According to GGA-PBEsol, Ti2Ni2GeSi (space group P21/m) has a unit cell volume of 157.9 Å³ and a number of formula units Z of 2.

According to HSE06+D3, MgHg2Te3 (space group Cc, No. 9) has a cell volume of 790.6 Å³ and a number of atoms in the cell of 24.

At the GGA-PBEsol level, WAl5 (space group R32, No. 155) shows a unit cell volume (hexagonal axes, Z = 3) of 272.6 Å³.

According to r2SCAN+rVV10, BiCuHgS3 (space group R3m, No. 160) has a volume of the conventional unit cell (hexagonal axes, Z = 3) of 411.7 Å³.